Computed values

formula, symmetry, case, method, remark, result
rhombohedral OsNa4H6, "R-3c, No. 167", calculated at 300 K, DFT-r2SCAN, -, median mean free path of heat carriers 22 nm; median vg of heat-carrying phonons 2.4 km/s
tetragonal AlInP2(112) [zincblende (110)] on zircon-type HfSiO4(101), -, -, r²SCAN+rVV10 with HSE06 band edges, -, valence band offset (AlInP2 relative to HfSiO4) 2.72 eV; conduction band offset (AlInP2 relative to HfSiO4) -2.38 eV
monoclinic Ga2CuBa3, "C2/c, No. 15", -, DFT-r2SCAN, -, calculated Eg 0.00 eV
Sr5TaN5, Pbcm, -, DFT-r2SCAN, -, formation energy from the elements -1.13 eV per atom
monoclinic Pr6N5, "C2/m, No. 12", -, DFT-r2SCAN, 4f levels left out, calculated Eg 0.00 eV
orthorhombic Mn7As2P2, "Amm2, No. 38", -, PET-OMat-S (machine-learned potential), -, formation energy from the elements -0.34 eV per atom
monoclinic CrMoC, "P2_1/c, No. 14", -, DFT-r2SCAN, -, maximum spin moment within an atomic sphere 1.87 Bohr magnetons; energy by which the best altermagnetic configuration is favored over the best non-altermagnetic one -8.4 meV per magnetic atom
rhombohedral Ga2MgSr4, "R-3m, No. 166", -, DFT-r2SCAN, -, net magnetic moment μ 0.04 μB/atom
monoclinic Ce4BaS8, "C2/m, No. 12", -, r²SCAN+rVV10, -, Ba 5p orbital occupancy per atom 6.0; occupied Ba 5p band center relative to the Fermi level -13.12 eV; Ce 5d orbital occupancy per atom 1.9; Ce 4f orbital occupancy per atom 1.1; occupied Ce 4f band center relative to the Fermi level -0.84 eV; S 3p orbital occupancy per atom 4.7
rhombohedral Tl2ZrB2O6, "R-3m, No. 166", -, DFT-HSE06, -, calculated direct band gap 4.78 eV
CaIrSn3, I4mm, -, DFT-r2SCAN, -, electric field gradient (EFG) Vzz at calcium nuclei 0.60 ×10²¹ V/m²; asymmetry parameter η of the Ca EFG tensor 0.00; abs(CQ) for Ca 0.592 MHz; highest Ca NQR frequency 0.127 MHz
rhombohedral In3YO6, "R3, No. 146", -, DFT-PBEsol, -, V/N 13.1 A^3/atom
orthorhombic Bi2Sc3As, "Fddd, No. 70", -, r²SCAN+rVV10, -, Sc 3d orbital occupancy per atom 1.8; occupied Sc 3d band center relative to the Fermi level -2.26 eV; Bi 6s orbital occupancy per atom 1.7; occupied Bi 6s band center relative to the Fermi level -10.97 eV; Bi 6p orbital occupancy per atom 3.9; occupied Bi 6p band center relative to the Fermi level -2.46 eV
rhombohedral RhNaSeS, "R3m, No. 160", -, r²SCAN+rVV10, -, shear modulus μ 36 GPa; Young's modulus of elasticity 92 GPa
α-AlF3, -, Be_Al center, r²SCAN with HSE06 band edges, further charges may be stable, "ZPL position for electron capture by a center of charge 0 6.78 eV; lattice reorganization energy λ (e⁻ capture, initial q = 0) 2.10 eV; ⟨ħω⟩ (e⁻ capture, initial q = 0) 65 meV; Huang–Rhys factor (lower bound) for electron capture in the 0 charge state 32.3; classical barrier for nonradiative electron capture in the 0 charge state 2.61 eV; luminescence peak if a centre of charge 0 captures an electron radiatively 4.68 eV"
cubic AlCuPtNi, "F-43m, No. 216", -, DFT-r2SCAN, -, volume-normalised absorption cross-section of a small spherical particle in water over 400–700 nm 22 μm²/μm³; volume-normalised absorption cross-section of a small spherical particle in water over 700–1350 nm 6.0 μm²/μm³